Simulation summary

r²SCAN predicts that SmRh (space group Pm-3m) has a states at Fermi level of 0.57 per eV per atom, an unenhanced Sommerfeld coefficient of 2.70 mJ/(mol K²) and a density of 10 g/cm³.

r²SCAN+rVV10, harmonic gives ilmenite-type lithium metaarsenate (LiAsO3) (element: Li) a ratio of the lowest phonon gap's upper edge to its lower (1 if there is no gap) by r2SCAN of 1, a zero-point energy by r2SCAN of 83.3 meV per atom, a vibrational entropy at 298 K by r2SCAN of 67.0 J/(mol K), a mean frequency of Li's vibrations by r2SCAN of 359 cm⁻¹, a mean force constant of Li by r2SCAN of 56 N/m and a root-mean-square displacement of Li along one axis at 0 K by r2SCAN of 0.0853 Å.

r²SCAN gives Co2TiGe (space group Fm-3m) an energy above hull of 0.0 meV/atom, a cohesive energy of 5.01 eV/atom, a states at Fermi level of 0.20 per eV per atom, an unenhanced Sommerfeld coefficient of 1.88 mJ/(mol K²) and a density of 8.10 g/cm³.

r²SCAN predicts that Fe2Ir (space group Cmcm) has an energy above hull of 20 meV/atom, a cohesive energy of 5.64 eV/atom, a states at Fermi level of 0.41 per eV per atom, an unenhanced Sommerfeld coefficient of 2.85 mJ/(mol K²), a density of 12.9 g/cm³ and a formation energy with spin-orbit coupling of -0.154 eV/atom.

r²SCAN predicts that MgAg2Zn2 (space group P4/mbm) has an energy above hull of 47 meV/atom, a cohesive energy of 2.15 eV/atom, a states at Fermi level of 0.20 per eV per atom, an unenhanced Sommerfeld coefficient of 2.40 mJ/(mol K²) and a density of 7.39 g/cm³.

r²SCAN+U predicts that C8H8N2Na2O14U (space group P-1) has an isochoric heat capacity (50 K) of 94 J/(mol K), an isochoric heat capacity (100 K) of 224 J/(mol K), an isochoric heat capacity (200 K) of 382 J/(mol K), an isochoric heat capacity (298 K) of 480 J/(mol K), an isochoric heat capacity (600 K) of 648 J/(mol K) and an isochoric heat capacity (1000 K) of 742 J/(mol K).

r²SCAN predicts that Ni2RhGe (space group P4/mmm) has an energy above hull of 65 meV/atom, a cohesive energy of 4.91 eV/atom, a states at Fermi level of 0.51 per eV per atom, an unenhanced Sommerfeld coefficient of 4.80 mJ/(mol K²) and a density of 10.04 g/cm³.

r²SCAN gives La8O3N4 (space group C2/m) an energy above hull of 48 meV/atom, a cohesive energy of 6.00 eV/atom, a states at Fermi level of 0.36 per eV per atom, an unenhanced Sommerfeld coefficient of 12.9 mJ/(mol K²) and a density of 7.04 g/cm³.

r²SCAN gives TiPd6In (space group P4/mmm) an energy above hull of 0.0 meV/atom, a cohesive energy of 4.56 eV/atom, a states at Fermi level of 0.34 per eV per atom, an unenhanced Sommerfeld coefficient of 6.48 mJ/(mol K²) and a density of 10.82 g/cm³.

r²SCAN gives Cu10Sn3 with 8 of 20 Cu atoms replaced by Au and 2 of 6 Sn atoms by Pb (remark: it fails the test of stability) a volume change on forming from the elements of -4.66 %, a heat of formation of 0.0183 eV/atom and an energy above competing phases of 0.1063 eV/atom.

r²SCAN, harmonic, at constant volume predicts that zinc thioaluminate (ZnAl2S4) (space group P2_1) has a harmonic heat capacity at 298 K by r2SCAN of 149.8 J/(mol K).

r²SCAN predicts that Pd9AgSb2 (space group P4/mmm) has an energy above hull of 27 meV/atom, a cohesive energy of 4.02 eV/atom, a states at Fermi level of 0.48 per eV per atom, an unenhanced Sommerfeld coefficient of 13.7 mJ/(mol K²), a density of 11.34 g/cm³ and a formation energy with spin-orbit coupling of -0.281 eV/atom.

r²SCAN gives La2Au3Zn4Sn (space group P-4m2) an energy above hull of 38 meV/atom, a cohesive energy of 3.32 eV/atom, a states at Fermi level of 0.63 per eV per atom, an unenhanced Sommerfeld coefficient of 14.8 mJ/(mol K²), a density of 9.82 g/cm³ and a formation energy with spin-orbit coupling of -0.612 eV/atom.

r²SCAN predicts that Ca3Mg (space group P4/mmm) has an energy above hull of 15 meV/atom, a cohesive energy of 2.02 eV/atom, a states at Fermi level of 1.02 per eV per atom, an unenhanced Sommerfeld coefficient of 9.64 mJ/(mol K²) and a density of 1.61 g/cm³.

r²SCAN gives A15 Nb3Te a heat capacity at constant pressure at 300 K of 97.2 J/(mol K), a specific heat at 300 K of 0.239 J/(g K) and an electrons part of heat capacity of 1.6 J/(mol K).

r²SCAN+rVV10 predicts that CdSnAsP (space group Cc) has an isochoric heat capacity (50 K) of 34.8 J/(mol K), an isochoric heat capacity (100 K) of 62.0 J/(mol K), an isochoric heat capacity (200 K) of 85.6 J/(mol K), an isochoric heat capacity (298 K) of 92.8 J/(mol K), an isochoric heat capacity (600 K) of 98.0 J/(mol K) and an isochoric heat capacity (1000 K) of 99.2 J/(mol K).